Crystal & Space group & Theory & Remark & Result \\
\hline
intermetallic ZrCuSn2 & P4/nmm & DFT-r2SCAN & - & conventional cell volume (8 atoms) 160.7 Å³; volume per atom 20.09 Å³ \\
Hf3ZrS8 & R-3m & r2SCAN+D3(BJ) & - & conventional cell volume (hexagonal axes, 36 atoms) 821.2 Å³ \\
Ga3AlSb4 & R3m & MACE-MPA-0 (machine-learned potential) & - & conventional cell volume (hexagonal axes, 24 atoms) 716.0 Å³ \\
1T-HfS2 & P-3m1 & PET-OMat-S+D3(BJ) (machine-learned potential) & - & conventional cell volume 64.49 Å³; number of atoms in the cell 3 \\
MoMnP & Pnma & DFT-r2SCAN & - & conventional cell volume 173.6 Å³; number of atoms in the cell 12; volume per atom 14.47 Å³ \\
intermetallic AgCu & R-3m & vdW-DF-cx & - & conventional cell volume (hexagonal axes, Z = 3) 86.88 Å³; volume per atom 14.48 Å³ \\
strontium gold arsenide (SrAuAs) & P-6m2 & DFT-PBEsol & - & conventional cell volume (9 atoms) 216.9 Å³ \\
lanthanum nickel aluminum oxide (La2NiAlO6) & P4/mmm & DFT-PBEsol & - & conventional cell volume (Z = 1) 107.9 Å³ \\
zirconium osmium boride (ZrOs3B2) & P6/mmm & DFT-PBEsol & - & conventional cell volume 76.17 Å³; number of formula units Z 1 \\
GeSnO4 & F-43m & rigid-ion Morse (force field) & - & conventional cell volume 592.2 Å³; number of formula units Z 4 \\
strontium iron rhodium phosphide (SrFeRhP2) & I-4m2 & optPBE-vdW & - & conventional cell volume (Z = 2) 179.2 Å³ \\
Au2CdSiSeS2Te & Cm & DFT-r2SCAN & - & conventional cell volume (Z = 2) 398.2 Å³; volume per atom 24.89 Å³ \\
magnesium aluminum selenide (Mg2Al2Se5) & P-3m1 & rev-vdW-DF2 & - & conventional cell volume 210.5 Å³; number of atoms in the cell 9; volume per atom 23.39 Å³ \\
Ti & Fm-3m & GFN1-xTB (tight binding) & - & conventional cell volume (4 atoms) 73.48 Å³ \\
Cs2CaCl4 & I4/mmm & DFT (LDA) & - & conventional cell volume 454.1 Å³; number of atoms in the cell 14; volume per atom 32.44 Å³ \\
OsRuB4 & Pmm2 & DFT-r2SCAN & - & conventional cell volume (6 atoms) 54.33 Å³ \\
scandium gallium nitride (Sc3GaN4) & I4/mmm & DFT-PBE & - & conventional cell volume 178.3 Å³; number of atoms in the cell 16 \\
nickel copper aluminum germanide (Ni12Cu2Al13Ge2) & P-3m1 & DFT-r2SCAN & - & conventional cell volume 354.1 Å³; number of atoms in the cell 29 \\
Ga2B3P5 & Cm & DFT (LDA) & - & conventional cell volume 287.6 Å³; number of formula units Z 2 \\
GaAl6As6Bi & R3m & DFT-PBE & - & conventional cell volume (hexagonal axes) 1043 Å³; number of formula units Z 3 \\
intermetallic ScPd2Al4 & R-3m & DFT-PBEsol & - & conventional cell volume (hexagonal axes) 341.9 Å³; number of atoms in the cell 21; volume per atom 16.28 Å³ \\
In2SeS & P1 & HSE06+D3 & doubtful: it relaxed to a cell whose proportions differ from the given one's by over 8% & conventional cell volume 107.3 Å³; number of formula units Z 1 \\
NiPtAl2 & I-4m2 & DFT-HSE06 & - & conventional cell volume 105.5 Å³; number of atoms in the cell 8 \\
intermetallic LiHfRhSn & F-43m & DFT-PBEsol & - & conventional cell volume 259.4 Å³; number of atoms in the cell 16; volume per atom 16.21 Å³ \\
intermetallic LaYPt10 & Pmmm & DFT-r2SCAN & - & conventional cell volume 220.3 Å³; number of formula units Z 1 \\
Cd2SiGeO6 & R-3 & DFT-PBEsol & - & conventional cell volume (hexagonal axes) 294.3 Å³; number of formula units Z 3; volume per atom 9.809 Å³ \\
thorium zirconium hydride (ThZr2H7) & I41md & DFT-r2SCAN & - & conventional cell volume (Z = 4) 385.6 Å³ \\
tin tungsten oxide (Sn3WO6) & C2/c & DFT-HSE06 & - & conventional cell volume (40 atoms) 674.4 Å³; volume per atom 16.86 Å³ \\
zirconium gallium phosphide (Zr6GaP2) & P-62m & DFT-PBEsol & - & conventional cell volume 169.1 Å³; number of atoms in the cell 9 \\
Mg2NiBr6 & C2/m & r2SCAN+U+rVV10 & - & conventional cell volume 460.3 Å³; number of atoms in the cell 18 \\
FeCoPt2Ni4 & C222 & PET-OMat-S (machine-learned potential) & - & conventional cell volume 194.7 Å³; number of atoms in the cell 16; volume per atom 12.17 Å³ \\
copper nitride (CuN3) & I41/amd & r2SCAN+rVV10 & - & conventional cell volume (32 atoms) 364.2 Å³ \\